Computed values

HSE06 predicts that tetragonal Nb2ZrN (P4/nmm, No. 129) has a unit cell volume of 121.9 Å³ and a number of atoms in the cell of 8.

r2SCAN predicts that orthorhombic AlZnAuNb (Pmmm, No. 47) has a unit cell volume (Z = 1) of 63.84 Å³.

r2SCAN gives InGa2BP4 (P-4m2) a volume of the unit cell (8 atoms) of 152.9 Å³.

LDA predicts that orthorhombic AlGaMgO4 (Imma, No. 74) has a cell volume of 274.5 Å³ and a number of atoms in the cell of 28.

HSE06+D3 gives MgThN2 (R-3m) a conventional cell volume (hexagonal axes) of 169.3 Å³ and a number of formula units Z of 3.

r2SCAN+rVV10 predicts that monoclinic VGaSe3 (P21/m, No. 11) has a cell volume V of 230.6 Å³ and a number of formula units Z of 2.

r2SCAN gives orthorhombic V3B4 (Immm, No. 71) a unit-cell volume (Z = 2) of 118.1 Å³.

HSE06 predicts that Be2SnSiSb2As2 (P1) has a volume of the unit cell (8 atoms) of 184.6 Å³.

PBE+U gives monoclinic AlCrSrO4 (C2, No. 5) a cell volume of 423.9 Å³, a number of formula units Z of 4 and a volume per atom of 15.14 Å³.

r2SCAN+rVV10 predicts that cubic V2CuSe4 (Fd-3m, No. 227) has a unit cell volume (Z = 8) of 1109 Å³.

PBE+D3(BJ) gives rhombohedral ordered Mg0.5Zn0.5O (R3m, No. 160) a unit cell volume (hexagonal axes) of 289.2 Å³ and a number of atoms in the cell of 24.

MACE-MPA-0 (machine-learned potential) predicts that tetragonal Ge2TiSnO6 (P4mm, No. 99) has a volume of the unit cell of 139.1 Å³ and a number of atoms in the cell of 10.

r2SCAN gives tetragonal SnZnCaN2 (P4/nmm, No. 129) a volume of the conventional unit cell (10 atoms) of 180.4 Å³.

SevenNet-l3i5 (machine-learned potential) gives tetragonal Zr2LaKO6 (I-42m, No. 121) a volume of the conventional unit cell (Z = 2) of 286.3 Å³.

PBEsol predicts that tetragonal Nb2BaNaO6 (P4/mmm, No. 123) has a volume of the unit cell (Z = 1) of 129.3 Å³.

r2SCAN+rVV10 predicts that monoclinic SnIn2SbTe4 (P2/m, No. 10) has a volume of the conventional unit cell (8 atoms) of 246.4 Å³.

PBE gives cubic Be3Co (Pm-3m, No. 221) a unit cell volume of 33.36 Å³ and a number of formula units Z of 1.

MACE-MPA-0+D3(BJ) (machine-learned potential) gives orthorhombic W2S3Te (Imm2, No. 44) a unit cell volume of 469.8 Å³ and a number of formula units Z of 4.

MACE-MPA-0 (machine-learned potential) predicts that rhombohedral Ag3NO3S (R3c, No. 161) has a unit cell volume (hexagonal axes, Z = 6) of 727.5 Å³.

PBEsol predicts that CsRb2Au3Bi2 (R-3m) has a unit-cell volume (hexagonal axes) of 807.0 Å³, a number of formula units Z of 3 and a volume per atom of 33.62 Å³.

r2SCAN gives ThCr2Si2-type Co2SrSi2 a volume of the unit cell (Z = 2) of 165.5 Å³.

PBEsol gives Ca2Nb2O7 (C2/m) a conventional cell volume (Z = 2) of 347.8 Å³.

r2SCAN predicts that Ca2Al2SiO7 (P212121) has a volume of the conventional unit cell of 594.7 Å³ and a number of atoms in the cell of 48.

r2SCAN gives cubic Ni2Ti (Fd-3m, No. 227) a volume of the unit cell of 293.8 Å³, a number of formula units Z of 8 and a volume per atom of 12.24 Å³.

r2SCAN+rVV10 predicts that orthorhombic ZnSrB4 (Cmmm, No. 65) has a volume of the conventional unit cell (Z = 4) of 269.0 Å³.

PBE predicts that CuPt-ordered Ga2PAs (R3m) has a unit-cell volume (hexagonal axes) of 266.9 Å³ and a number of formula units Z of 3.

r2SCAN+D3(BJ) predicts that tetragonal ordered LiGa0.5Al0.5Se2 (I-42m, No. 121) has a unit-cell volume of 361.8 Å³ and a number of atoms in the cell of 16.

r2SCAN predicts that orthorhombic Zn4OsRu3Ni24 (Cmmm, No. 65) has a cell volume V (64 atoms) of 712.3 Å³.

PBE predicts that hexagonal Ni9Hf5Si4P3 (P-6, No. 174) has a conventional cell volume of 283.9 Å³ and a number of formula units Z of 1.

HSE06 predicts that orthorhombic ordered Hf3Sc0.5In0.5N (Amm2, No. 38) has a volume of the unit cell (20 atoms) of 367.0 Å³ and a volume per atom of 18.35 Å³.

r2SCAN gives trigonal InPd3Er2 (P-3m1, No. 164) a conventional cell volume of 232.7 Å³ and a number of formula units Z of 2.

PBEsol gives tetragonal ordered Mg0.2Cd0.8S (I-4m2, No. 119) a unit cell volume (20 atoms) of 485.0 Å³.